Computed values

Al2InGa5As8 in Cm, No. 8 / DFT (r2SCAN) / cell volume V 750.1 Å³ / number of atoms in the cell 32 / volume per atom 23.44 Å³
Sr2Hf3O8 in C2/m, No. 12 / hybrid DFT (HSE06) / unit-cell volume (Z = 2) 394.9 Å³
Zr4AlC3 in P63/mmc, No. 194 / DFT (r2SCAN) / cell volume V (16 atoms) 244.5 Å³
MgScN in P4/nmm / DFT (r2SCAN) / volume of the conventional unit cell 1179 Å³ / number of atoms in the cell 78 / volume per atom 15.11 Å³
Zr2WGe2Si4 in C222, No. 21 / DFT-LDA / unit cell volume 277.3 Å³ / number of formula units Z 2
InGaPAs in P3m1 / DFT (PBEsol) / unit cell volume 96.06 Å³ / number of atoms in the cell 4
SiTe4 in P-4, No. 81 / r2SCAN+rVV10 / cell volume V (Z = 1) 170.1 Å³
alpha-PbO2-type SnO2 in Pbcn, No. 60 / DFT (PBE) / unit cell volume (Z = 4) 148.5 Å³
Ga2AlAsSb2 in P3m1 / DFT (r2SCAN) / volume of the conventional unit cell 162.1 Å³ / number of atoms in the cell 6
CsTcH2Br8 in P-1, No. 2 / r2SCAN+rVV10 / unit cell volume 336.5 Å³ / number of atoms in the cell 12
Fe2As in P-62m / DFT (PBE) / unit cell volume 113.2 Å³ / number of formula units Z 3
LaSb2P in Pm / r2SCAN+rVV10 / unit-cell volume 110.0 Å³ / number of formula units Z 1
Nb4Mo3Ir in Pmmm, No. 47 / DFT (r2SCAN) / cell volume (8 atoms) 132.3 Å³ / volume per atom 16.54 Å³
LiS in P63/mmc / PBE+D3(BJ) / unit-cell volume (8 atoms) 123.7 Å³
PbYF7 in P21, No. 4 / DFT (r2SCAN) / unit-cell volume 279.4 Å³ / number of atoms in the cell 18 / volume per atom 15.52 Å³
Cs2AuPBr6 in P4/mmm / DFT (r2SCAN) / cell volume V (Z = 1) 319.1 Å³